Computed values

## Ce2Tc2Ge2C (#12)
r2SCAN results
volume of the conventional unit cell: 266.4 Å³
number of atoms in the cell: 14
volume per atom: 19.03 Å³

## K3Nb2S11 (C2/c)
PBEsol results
volume of the conventional unit cell: 3305 Å³
number of atoms in the cell: 128
volume per atom: 25.82 Å³

## Sb2Se3 (#62)
LDA results
volume of the unit cell: 522.7 Å³
number of atoms in the cell: 20
volume per atom: 26.13 Å³

## Hf4TeSe3 (#5)
N12-SX results
conventional cell volume (16 atoms): 322.5 Å³

## RhTeBr (#156)
LDA+SOC results
volume of the conventional unit cell: 70.35 Å³
number of atoms in the cell: 3
volume per atom: 23.45 Å³

## Pt
PBEsol results
conventional cell volume (4 atoms): 60.21 Å³

## BaBe(BF4)F3 (#160)
r2SCAN results
unit-cell volume (hexagonal axes, 30 atoms): 413.4 Å³
volume per atom: 13.78 Å³

## CaO6Br2 (#15)
AM05 results
volume of the unit cell: 527.0 Å³
number of atoms in the cell: 36

## CrAu8 (#139)
HSEsol results
unit cell volume (Z = 2): 302.7 Å³

## MnRh3Ge2 (#194)
r2SCAN results
unit cell volume: 174.4 Å³
number of formula units Z: 2

## YFe4Ge2 (P42/mnm)
PET-OMat-S (machine-learned potential) results
unit cell volume: 193.3 Å³
number of atoms in the cell: 14

## Ge3Sn (#11)
r2SCAN results
volume of the conventional unit cell: 206.2 Å³
number of formula units Z: 2
volume per atom: 25.78 Å³